Simulation summary

r2SCAN+D3(BJ) run on Mg2AsPS6 (R3, no. 146) finished: unit cell volume (hexagonal axes, 30 atoms) = 627.1 Å³
revTPSS run on PaNbO5 (Pnma, no. 62) finished: volume of the conventional unit cell = 400.1 Å³, number of formula units Z = 4, volume per atom = 14.29 Å³
MACE-MPA-0 (machine-learned potential) run on ScAlGa2N4 (R3m, no. 160) finished: volume of the conventional unit cell (hexagonal axes) = 235.9 Å³, number of formula units Z = 3
r2SCAN+rVV10 run on Cd2ZnTe2S (Cmc21) finished: conventional cell volume = 689.0 Å³, number of atoms in the cell = 24
DFT (r2SCAN) run on Li6MgSe4 (P-42m, no. 111) finished: unit-cell volume = 215.3 Å³, number of atoms in the cell = 11
PET-OMAD-S (machine-learned potential) run on Ga2NAs (P3m1, no. 156) finished: conventional cell volume = 66.65 Å³, number of formula units Z = 1
DFT (PBE) run on tungsten triselenide (P4/nmm, no. 129) finished: cell volume V (8 atoms) = 304.6 Å³
DFT (PBEsol) run on InCu2GaO4 (P-3m1, no. 164) finished: unit cell volume = 98.41 Å³, number of formula units Z = 1, volume per atom = 12.30 Å³
DFT (PBEsol) run on bismuth oxyselenide (I4/mmm, no. 139) finished: volume of the unit cell = 182.3 Å³, number of formula units Z = 2
optB86b-vdW run on Ba4Ru3O10 (Cmce, no. 64) finished: unit-cell volume (Z = 4) = 994.2 Å³
DFT (PBE) run on In2GaAlN4 (P3m1, no. 156) finished: unit-cell volume (8 atoms) = 108.5 Å³, volume per atom = 13.57 Å³
hybrid DFT (HSE06) run on RbSbF4 (P21/m, no. 11) finished: unit cell volume (12 atoms) = 252.2 Å³
DFT (r2SCAN) run on Sn3Ge5 (Pmm2, no. 25) finished: conventional cell volume = 218.2 Å³, number of formula units Z = 1, volume per atom = 27.27 Å³
DFT (PBEsol) run on MgLa2SiO6 (P4/mmm) finished: unit cell volume (10 atoms) = 109.1 Å³
r2SCAN+SOC run on Hf2TiNbN4 (P2/m, no. 10) finished: volume of the conventional unit cell (8 atoms) = 87.23 Å³
Stillinger-Weber (force field) run on Hg3Zn2Se5 (R3m, no. 160) finished: unit-cell volume (hexagonal axes) = 774.2 Å³, number of formula units Z = 3
MACE-MPA-0+D3(BJ) (machine-learned potential) run on AgAlSnTe4 (I-4, no. 82) finished: cell volume (Z = 2) = 454.6 Å³
DFT (r2SCAN) run on Yb2TlGe2 (P4/mbm, no. 127) finished: unit-cell volume = 237.1 Å³, number of atoms in the cell = 10
DFT (PBEsol) run on B2 NiGa (Pm-3m) finished: cell volume (Z = 1) = 23.94 Å³
PET-OMat-S (machine-learned potential) run on In2BPSb2 (P3m1) finished: unit-cell volume = 159.8 Å³, number of atoms in the cell = 6, volume per atom = 26.63 Å³
DFT (r2SCAN) run on MgCdHgZnS4 (I-4, no. 82) finished: unit cell volume = 371.8 Å³, number of formula units Z = 2
MACE-MPA-0 (machine-learned potential) run on Sr2SnO2S2 (C2/m) finished: conventional cell volume = 281.8 Å³, number of atoms in the cell = 14, volume per atom = 20.13 Å³
GAM run on Zn2Y2Cu2As3P (Cm, no. 8) finished: conventional cell volume = 398.3 Å³, number of atoms in the cell = 20
DFT (PBEsol) run on copper scandium oxide (R3m, no. 160) finished: unit cell volume (hexagonal axes) = 147.7 Å³, number of formula units Z = 3